- NbSnS4 (niobium tin sulfide) (space group No. 10): MACE-MPA-0 (machine-learned potential) (remark: doubtful: it includes the strain energy of another functional's geometry) energy of mixing from SnS2 and NbS2 in the P-3m1 structure 54.50 meV/atom